Calculated properties

r²SCAN gives Sr2Pd6GaGe in C2/m a first-neighbor distance r(Pd–Ge) of 2.46 angstrom, a first-neighbor distance r(Pd–Ga) of 2.51 angstrom and a first-neighbor distance r(Sr–Pd) of 3.15 angstrom.
r²SCAN gives tetragonal WFe5 in No. 123 a d_NN(Fe–Fe) of 2.47 angstrom and a first-neighbor distance r(W–Fe) of 2.58 angstrom.
r²SCAN gives Ti in P63/mmc a d_NN(Ti–Ti) of 2.89 angstrom.
r2SCAN+rVV10 predicts that monoclinic Cs3Bi2UTe6 in No. 12 has a first-neighbor distance r(Bi–Te) of 3.17 angstrom, a first-neighbor distance r(U–Te) of 3.19 angstrom and a first-neighbor distance r(Cs–Te) of 3.78 angstrom.